First-principles data

formula, space group, theory, result
monoclinic LaZnAl, C2/m, DFT (r2SCAN), cell volume (Z = 4) 276.8 Å³
trigonal GeSi2C2Sn, P3m1, PET-OMat-S (machine-learned potential), cell volume 94.54 Å³; number of formula units Z 1
TiC, P63/mmc, rMS-RPBEl, cell volume 43.45 Å³; number of atoms in the cell 4
tetragonal BeCu2PbTe4, I-4, DFT (PBEsol), cell volume 433.8 Å³; number of formula units Z 2; volume per atom 27.11 Å³
orthorhombic TiVGe4, F222, DFT (PBE), cell volume (24 atoms) 372.0 Å³
rhombohedral Cd5S2Se3, R3m, hybrid DFT (HSE06), cell volume (hexagonal axes) 826.5 Å³; number of formula units Z 3
tetragonal CeMnGe, P4/nmm, hybrid DFT (HSE06), cell volume (Z = 2) 114.3 Å³
tetragonal MgMn2Te3, P4/nmm, r2SCAN+rVV10, cell volume (12 atoms) 360.7 Å³; volume per atom 30.06 Å³
tetragonal Ba2RhIr3Sb4, P-4m2, DFT (r2SCAN), cell volume (Z = 1) 231.6 Å³
monoclinic Ag2In2Te3Se, C2, r2SCAN+D3(BJ), cell volume 510.7 Å³; number of formula units Z 2; volume per atom 31.92 Å³
monoclinic Nb2InO6, C2/m, DFT (PBEsol), cell volume 241.7 Å³; number of atoms in the cell 18; volume per atom 13.43 Å³
Sc4TeSe, Cmcm, hybrid DFT (HSE06), cell volume 504.3 Å³; number of atoms in the cell 24
rhombohedral In4LiF5, R-3m, WC, cell volume (hexagonal axes) 464.8 Å³; number of formula units Z 3
Ga3AlAs4, Amm2, DFT (r2SCAN), cell volume (16 atoms) 364.6 Å³
W2PdPt3, Pmm2, DFT (r2SCAN), cell volume 90.48 Å³; number of atoms in the cell 6
monoclinic CsKC8N6, Cm, AM05, cell volume 703.8 Å³; number of formula units Z 2; volume per atom 21.99 Å³